cesium triborate (P2$_1$2$_1$2$_1$) by rVV10 => cell volume V 487.4 Å³, number of formula units Z 4, volume per atom 13.54 Å³
Al$_3$Fe$_5$ (I4/mmm) by r²SCAN => cell volume V 200.8 Å³, number of atoms in the cell 16, volume per atom 12.55 Å³
RuIn$_2$O$_5$ (Pnma) by r²SCAN => cell volume V 385.3 Å³, number of atoms in the cell 32
Al$_4$ThTb (F-43m) by r²SCAN => cell volume V 503.3 Å³, number of formula units Z 4
low cristobalite (silica) by Tersoff (force field) => cell volume V 183.6 Å³, number of atoms in the cell 12
Pd$_2$Se$_3$ (R-3m) by rVV10 => cell volume V (hexagonal axes, 15 atoms) 304.8 Å³
NaYBi6 (P4/mmm) by PET-OMAD-S (machine-learned potential) => cell volume V (Z = 1) 233.0 Å³, volume per atom 29.12 Å³
Ga$_6$P$_5$N (P31m) by PET-OMat-S (machine-learned potential) => cell volume V 228.7 Å³, number of atoms in the cell 12, volume per atom 19.06 Å³
Ti6Al2N (I4/mmm) by r²SCAN => cell volume V 271.6 Å³, number of atoms in the cell 18, volume per atom 15.09 Å³
PdRu$_5$V$_4$ (P4/mmm) by r²SCAN => cell volume V 136.8 Å³, number of atoms in the cell 10
Ti2NbCN2 (Immm) by GGA-PBEsol => cell volume V (12 atoms) 118.9 Å³
AuNb (P4/mmm) by mBEEF => cell volume V (2 atoms) 33.81 Å³, volume per atom 16.90 Å³
CrMnRb$_2$O$_4$ (I-4) by GGA-PBE => cell volume V (16 atoms) 279.8 Å³, volume per atom 17.49 Å³
B3 K1 O9 Zn4 (P2/c, no. 13) by PBE+D3 => cell volume V 435.2 Å³, number of atoms in the cell 34, volume per atom 12.80 Å³
hafnium disulfide (Pca2$_1$) by r²SCAN => cell volume V 237.4 Å³, number of formula units Z 4
cubic rubidium calcium fluoride by PBE+D3 => cell volume V 89.75 Å³, number of formula units Z 1